Computed values

CaCuF4 (space group I4/mcm)
functional: r²SCAN+rVV10
shear modulus: 39 GPa
Young's modulus: 103 GPa

CaBe2Ge2-type SrPd₂Sb₂
functional: r²SCAN
shear modulus: 19 GPa
Young's modulus: 52 GPa